With r2SCAN+rVV10, we obtain for Co1 Mo1 Ni1 S4 [I-42d, tetragonal] a D_calc of 5.07 g/cc, a formation energy with respect to competing phases of 61 meV atom⁻¹, an E_coh per atom of 4.69 eV/atom and a N(EF) of 0.36 per eV per atom.
With r2SCAN+rVV10, we obtain for Na1 S6 Sm2 U1 [R3, rhombohedral] (remark: 4f levels left out) an energy above hull (E_hull) of 78 meV atom⁻¹, a D_calc of 4.84 g/cc and a total moment (4f moments not included) of 0.00 μB per formula unit.
With r2SCAN+rVV10 with HSE06 band edges, we obtain for the SiGe(110)/MgAl2C2(10-11) heterojunction a valence band step from MgAl2C2 to SiGe of 0.59 eV and a conduction band step from MgAl2C2 to SiGe of -0.93 eV.
Calculations on Au1 Cu1 Si1 [Fmmm, orthorhombic] with r2SCAN yield a ΔHf of -0.01 eV/atom.
Calculations on Cd1 Hg2 Te4 Zn1 [I-4, tetragonal] (-1.6% isotropic strain within the (001) plane) with r2SCAN yield a cell volume per atom of 33.2 Å³ per atom.
Calculations on HgZr(AsO4)2 [C2/m] with r2SCAN yield a Vzz(Zr) of -3.91 ×10²¹ V/m², an EFG asymmetry parameter η at the Zr site of 0.90, an absolute value of eQV_zz/h at the zirconium nucleus of 16.6 MHz, a highest ν_NQR(Zr) of 4.47 MHz, a Vzz(As) of 1.81 ×10²¹ V/m² and an EFG asymmetry parameter η at the As site of 0.40.
With r2SCAN, we obtain for In1 Mg1 Pd1 [Pnma, orthorhombic] a worst-axis ρ0λ of 15.4 ×10⁻¹⁶ Ω m².
Calculations on Sb2Te2S [R-3m] with r2SCAN+rVV10 yield a phonon free energy at 50 K of 18 meV atom⁻¹, a phonon free energy at 100 K of 10 meV atom⁻¹, a phonon free energy at 200 K of -19 meV atom⁻¹, a phonon free energy at 298 K of -61 meV atom⁻¹, a phonon free energy at 600 K of -232 meV atom⁻¹ and a phonon free energy at 1000 K of -519 meV atom⁻¹.